formula	symmetry	theory	remark	result
rhombohedral Ba7V4O17	R-3m	r²SCAN	-	unit cell volume (hexagonal axes, Z = 3) 1526 Å³
trigonal Cs2LiRuI6	P-3m1	r2SCAN+rVV10	-	unit cell volume 377.1 Å³; number of atoms in the cell 10; volume per atom 37.71 Å³
orthorhombic BiTaO2Se2	Cmmm	GGA-PBE	-	unit cell volume 246.4 Å³; number of formula units Z 2
trigonal Hf2Ti2C	P-3m1	LAK	-	unit cell volume (5 atoms) 88.06 Å³
orthorhombic Cd4Zn3S7	Imm2	PET-OMAD-S+D3(BJ) (machine-learned potential)	-	unit cell volume 603.8 Å³; number of formula units Z 2
tetragonal Be2TeSe	I-42d	HSE06+D3	-	unit cell volume 299.0 Å³; number of atoms in the cell 16
tetragonal YPaO4	I4_1/amd	r²SCAN	-	unit cell volume (24 atoms) 308.6 Å³
Nb4CN3	Pmm2	GGA-PBE	-	unit cell volume (Z = 2) 173.2 Å³
orthorhombic MnFe2Si3	Cmmm	GGA-PBEsol	-	unit cell volume (Z = 2) 154.4 Å³; volume per atom 12.86 Å³
AuCu3-type ScGa3	-	r²SCAN	-	unit cell volume (4 atoms) 67.64 Å³
orthorhombic LiAlH2	Cmcm	PET-OMat-S (machine-learned potential)	doubtful: it relaxed to a cell whose proportions differ from the given one's by over 8%	unit cell volume 212.0 Å³; number of atoms in the cell 16; volume per atom 13.25 Å³
rhombohedral MnHfO3	R-3	r²SCAN	-	unit cell volume (hexagonal axes) 363.0 Å³; number of formula units Z 6; volume per atom 12.10 Å³